First-principles data

According to HSE, Cs2PdI2Cl4 [I4/mmm, tetragonal] has a cell volume V of 629.5 Å³ and a number of atoms in the cell of 18.
At the r²SCAN level, orthorhombic ordered ZnS$_{0.6}$Se$_{0.2}$Te$_{0.2}$ [No. 44] shows a cell volume of 436.5 Å³ and a number of atoms in the cell of 20.
At the r2SCAN+rVV10 level, Pb2AcIBrF5 [C2] shows a unit-cell volume (40 atoms) of 797.2 Å³.
According to r2SCAN+rVV10, AuGa4Te7 [Pmn21] has a conventional cell volume of 803.8 Å³, a number of formula units Z of 2 and a volume per atom of 33.49 Å³.
According to r²SCAN, monoclinic Pt$_2$SnSb$_3$ [No. 6] has a unit-cell volume (Z = 1) of 142.0 Å³.
According to GGA-PBEsol, orthorhombic TiSnO$_4$ [No. 31] has a volume of the unit cell (12 atoms) of 135.2 Å³ and a volume per atom of 11.26 Å³.
At the r²SCAN level, monoclinic Ca$_8$Pd$_2$Ag [No. 8] shows a unit cell volume of 698.7 Å³, a number of atoms in the cell of 22 and a volume per atom of 31.76 Å³.
According to HISS, chalcopyrite BeSiN2 [I-42d] has a conventional cell volume of 130.8 Å³ and a number of atoms in the cell of 16.
According to HSE, BeAg2TiS4 [I-42m] has a conventional cell volume (Z = 2) of 325.1 Å³ and a volume per atom of 20.32 Å³.
According to SevenNet-l3i5 (machine-learned potential), cubic TaZn$_2$ [No. 227] has a volume of the unit cell (24 atoms) of 360.2 Å³.
At the r2SCAN+SOC level, Na2CdSiS3Te [Cm] shows a volume of the unit cell (16 atoms) of 404.8 Å³.
At the r²SCAN level, trigonal SrTiTeO$_6$ [No. 149] shows a cell volume V of 125.3 Å³, a number of formula units Z of 1 and a volume per atom of 13.92 Å³.
At the r2SCAN+rVV10 level, trigonal HfWSSe$_3$ [No. 156] shows a cell volume V of 132.2 Å³ and a number of atoms in the cell of 6.
At the GFN1-xTB (tight binding) level, rhombohedral B$_5$P$_2$As$_2$Sb [No. 160] shows a cell volume V (hexagonal axes, Z = 3) of 398.8 Å³.
According to GGA-PBE, tetragonal HfZn$_2$Ge [No. 123] has a cell volume V of 66.45 Å³ and a number of formula units Z of 1.
According to PET-MAD-S 1.6 (machine-learned potential), monoclinic InSnSb [No. 8] has a cell volume of 336.9 Å³ and a number of formula units Z of 4.